First-principles data

dolomite-type MgSn(BO$_{3}$)$_{2}$ | the RPA on formation and cohesion (on r2SCAN's orbitals) | cohesive energy by the RPA 5.63 eV per atom
cubic Ti$_{4}$Os$_{3}$Be (Im$\bar{3}$m, No. 229) | the RPA on formation and cohesion (on r2SCAN's orbitals) | cohesive energy by the RPA 6.52 eV per atom
SrCa2P2 (P-3m1) | the RPA on formation and cohesion (on r2SCAN's orbitals) | cohesive energy by the RPA 3.56 eV per atom | formation energy by the RPA -1.29 eV per atom